Computed values

| Crystal | Symmetry | Case | Theory | Result |
|---|---|---|---|---|
| Pd13Sn2 | P-1 | - | r²SCAN | energy above hull 0.0 meV/atom; cohesive energy 4.28 eV/atom; states at Fermi level 0.76 per eV per atom; unenhanced Sommerfeld coefficient 26.9 mJ/(mol K²); density 11.61 g/cm³; formation energy with spin-orbit coupling -0.289 eV/atom |
| Ni2PdRu | P4/mmm | - | r²SCAN | energy above hull 109 meV/atom; cohesive energy 4.82 eV/atom; states at Fermi level 0.83 per eV per atom; unenhanced Sommerfeld coefficient 7.80 mJ/(mol K²); density 10.91 g/cm³ |
| InTiZr6 | P4/mmm | - | r²SCAN | energy above hull 49 meV/atom; cohesive energy 5.25 eV/atom; states at Fermi level 1.15 per eV per atom; unenhanced Sommerfeld coefficient 21.60 mJ/(mol K²); density 6.63 g/cm³ |
| BeSe2Zn | Pmn2_1 | - | r²SCAN | isochoric heat capacity (50 K) 23.2 J/(mol K); isochoric heat capacity (100 K) 51.2 J/(mol K); isochoric heat capacity (200 K) 77.6 J/(mol K); isochoric heat capacity (298 K) 88.0 J/(mol K); isochoric heat capacity (600 K) 96.4 J/(mol K); isochoric heat capacity (1000 K) 98.4 J/(mol K) |
| In3Li3Pt2 | R3m | - | r²SCAN | energy above hull 0.0 meV/atom; cohesive energy 3.55 eV/atom; states at Fermi level 0.30 per eV per atom; unenhanced Sommerfeld coefficient 5.76 mJ/(mol K²); density 9.34 g/cm³; formation energy with spin-orbit coupling -0.624 eV/atom |
| SnHPO3 | Cc | - | r²SCAN+rVV10 | vibrational entropy (50 K) 15.0 J/(mol K); vibrational entropy (100 K) 39.0 J/(mol K); vibrational entropy (200 K) 81.6 J/(mol K); vibrational entropy (298 K) 114.6 J/(mol K); vibrational entropy (600 K) 190.2 J/(mol K); vibrational entropy (1000 K) 256.8 J/(mol K) |
| CuTeTl | P-6m2 | - | r²SCAN+rVV10 | energy above hull 50 meV/atom; cohesive energy 3.16 eV/atom; states at Fermi level 0.16 per eV per atom; unenhanced Sommerfeld coefficient 1.17 mJ/(mol K²); density 8.04 g/cm³; formation energy with spin-orbit coupling -0.123 eV/atom |
| ScNb2B6 | P6/mmm | - | PET-OMAD-S (machine-learned potential) | lowest optical phonon at the zone centre (negative if imaginary) 221.8 cm⁻¹; mean linear thermal expansion coefficient at 300 K 5.579 10⁻⁶/K; mean Grüneisen parameter at 300 K 1.343; heat capacity at constant pressure at 300 K 145.62 J/(mol K); entropy at 298.15 K 107.64 J/(mol K) |
| AlAu2Ti5 | I4/mmm | - | r²SCAN | energy above hull 78 meV/atom; cohesive energy 4.61 eV/atom; states at Fermi level 0.49 per eV per atom; unenhanced Sommerfeld coefficient 9.28 mJ/(mol K²); density 8.17 g/cm³; formation energy with spin-orbit coupling -0.392 eV/atom |
| AsO5ScSr | C2/c | - | r²SCAN | vibrational entropy (50 K) 12.8 J/(mol K); vibrational entropy (100 K) 44.0 J/(mol K); vibrational entropy (200 K) 110.4 J/(mol K); vibrational entropy (298 K) 164.8 J/(mol K); vibrational entropy (600 K) 283.2 J/(mol K); vibrational entropy (1000 K) 379.2 J/(mol K) |
| La2NiPdSn2 | P-6m2 | - | PBEsol+DMFT | electronic heat capacity coefficient γ 11.760 mJ/(mol K²) |
| La6Sb2TeSe3 | C2/m | - | r²SCAN+rVV10 | energy above hull 17 meV/atom; cohesive energy 5.42 eV/atom; states at Fermi level 0.44 per eV per atom; unenhanced Sommerfeld coefficient 12.5 mJ/(mol K²); density 6.39 g/cm³; formation energy with spin-orbit coupling -1.956 eV/atom |
| C2Hf2LaN2Nb | R-3m | - | r²SCAN, harmonic | ratio of the lowest phonon gap's upper edge to its lower (1 if there is no gap) by r2SCAN 1.58; zero-point energy by r2SCAN 61.9 meV per atom; vibrational entropy at 298 K by r2SCAN 168.8 J/(mol K) |
| Sr2Au2Al | C2/m | - | r²SCAN | energy above hull 36 meV/atom; cohesive energy 3.51 eV/atom; states at Fermi level 0.67 per eV per atom; unenhanced Sommerfeld coefficient 7.85 mJ/(mol K²); density 7.42 g/cm³; formation energy with spin-orbit coupling -0.721 eV/atom |
| ordered Sr0.5Ca0.5Sn3 | P4/mmm | - | r²SCAN | energy above hull 69 meV/atom; cohesive energy 3.29 eV/atom; states at Fermi level 0.24 per eV per atom; unenhanced Sommerfeld coefficient 2.32 mJ/(mol K²); density 6.33 g/cm³; formation energy with spin-orbit coupling -0.362 eV/atom |
| La3Ni2N3P2 | I4/mmm | (100) surface, 5.7 Å film | PBEsol+DMFT | electronic heat capacity coefficient γ 4.94 mJ/(mol K²) |